* Au3Si (Pnma): r²SCAN conventional cell volume (16 atoms) 280.6 Å³
* InBi (P42/mnm): LDA conventional cell volume 314.3 Å³, number of formula units Z 4
* Zn5S3Se2 (I-4m2): r²SCAN conventional cell volume (20 atoms) 415.3 Å³
* SrAl2HfO6 (R3): mBEEF conventional cell volume (hexagonal axes) 317.4 Å³, number of atoms in the cell 30